First-principles data

crystal  space group  functional  refractive index at long wavelengths  electronic permittivity  refractive index at 589 nm  birefringence at long wavelengths  birefringence at 589 nm  Abbe number
BaSrDyNbO$_6$  P$\bar{1}$  r2SCAN shifted to the HSE06 gap  2.04  4.15  2.08  0.016  0.017  31
MgCdS2  P-4m2  r2SCAN shifted to the HSE06 gap  2.12  4.49  2.21  0.007  0.005  16
Cs2VF6  Cmcm  r2SCAN+U shifted to the HSE06 gap  1.56  2.42  1.57  0.034  0.037  56
C2H6ClCuSe  P21/c  r2SCAN+rVV10 shifted to the HSE06 gap  1.82  3.33  1.86  0.009  0.011  29